First-principles data

According to optPBE-vdW, a 2D sheet of SiSbTe3 (space group R-3) (2 layers) has a cleavage energy of 0.29 J/m². At the r2SCAN meta-GGA level, Re2TaHf (space group Fm-3m) shows a magnetic moment of 0.00 μB per atom. At the DFT-LDA level, YBaSe2F (space group P4/mmm) shows a formation energy of -2.63 eV per atom. According to r2SCAN+rVV10, CuRb4CsO2Se (space group P4/mmm) has a theoretical band gap of 1.08 eV.